1. TiS3 (#11): HSE06+D3 total magnetic moment 0.00 μB per formula unit
2. MgAl2MoTe2S4 (R3m): r2SCAN+rVV10 magnetic moment 0.00 μB per formula unit
3. LiZrTe2 (#194): r2SCAN meta-GGA total magnetic moment per formula unit 0.93 μB
4. KNa2BaFeTi3Si4O18 (#1): r2SCAN+U net magnetic moment 0.00 μB/formula unit
5. Fe5Co2MnNi2 (#123): r2SCAN meta-GGA (remark: another spin order may be lower) total spin moment 23.14 μB per formula unit
6. Sc2Co3Ir3B4 (P6/mmm): r2SCAN meta-GGA (remark: another spin order may be lower) magnetic moment per formula unit 1.75 μB
7. CeMn2SnO6 (#146): r2SCAN+U magnetic moment 0.00 μB per formula unit
8. LiCoFeO3 (#5): DFT-LDA (remark: another spin order may be lower) magnetic moment 1.09 μB/formula unit
9. chalcopyrite MgSiP2 (#122): r2SCAN+rVV10 magnetic moment per formula unit 0.00 μB
10. LiRhSn4 (#140): r2SCAN meta-GGA net magnetic moment 0.00 μB/formula unit
11. In2Zr3Te6 (#12): r2SCAN+rVV10 net magnetic moment 0.00 μB/formula unit
12. Fe5Sn4Si (#123): HSE06 hybrid DFT (remark: another spin order may be lower) total magnetic moment 9.23 μB/formula unit
13. WO3 (#33): r2SCAN+D4 net magnetisation per formula unit 0.00 μ_B
14. MnCo3Pt2Ni2 (#115): MS-B86bl (remark: another spin order may be lower) total spin moment 11.28 μB/formula unit
15. Cs3Sc(PO4)2 (#164): r2SCAN meta-GGA total magnetization 0.00 μB per formula unit
16. MgIn2Te4 (I-4): r2SCAN meta-GGA magnetic moment per formula unit 0.00 μB